Calculated properties

r2SCAN meta-GGA gives AgNaF5 (C2/c, no. 15) a colour CIELAB (L*) of 68, a colour CIELAB (a*) of -1, a colour CIELAB (b*) of 3 and a colour CIELAB (C*) of 3.
r2SCAN meta-GGA gives Sc4AlSnN (Cmcm) a field gradient Vzz (N) of 2.25 ×10²¹ V/m², a field gradient's asymmetry (N) of 0.01, a quadrupole coupling size (N) of 1.11 MHz and a highest NQR line (N) of 0.838 MHz.
r2SCAN meta-GGA gives Al5Zn12La2 (R-3m, no. 166) a width of hyperbolic range of 0.00 eV and a mean interband ε2 from 800 to 2500 nm of 61.
r2SCAN meta-GGA gives SnAuNd (P63/mmc, no. 194) (remark: metallic, and in good metals electrons carry most of the heat) a bulk over shear modulus of 2.29, a longitudinal sound speed of 3.55 km/s, a transverse sound speed of 1.87 km/s, a mean sound speed of 2.09 km/s, a Debye temperature of 211 K and a minimum lattice thermal conductivity of 0.47 W/(m K).
r2SCAN+rVV10 predicts that Rb3MgCd2Cl9 (P-3m1) has an electron effective mass of 0.33 m_e.
Eliashberg theory (on r2SCAN's linear response, with PBEsol's spin-orbit correction) gives 1T-TiTe2 (P-3m1) a Sommerfeld coefficient γ in r2SCAN, with any correction for spin-orbit coupling of 3.70 mJ/(mol K²), a superconducting temperature by anisotropic Eliashberg theory in r2SCAN, with any correction for spin-orbit coupling of 0.0 K, an electron-phonon coupling λ of 0.30, a superconducting temperature by isotropic Eliashberg theory of 0.0 K, a product of λ and the phonons' mean square energy in r2SCAN, with any correction for spin-orbit coupling of 77 meV² and a logarithmic mean energy of the phonons that couple in r2SCAN, with any correction for spin-orbit coupling of 13.6 meV.
r2SCAN meta-GGA gives Ni19Er3B10 (C2/m, no. 12) a states at the Fermi level per eV per atom of its element (Er 5d) of 0.30, a states at the Fermi level per eV per atom of its element (Ni 3d) of 0.60 and a states at the Fermi level per eV per atom of its element (B 2p) of 0.28.
r2SCAN meta-GGA predicts that In2Mg2BaN4 (P4/m, no. 83) has a formation energy of -0.58 eV/atom.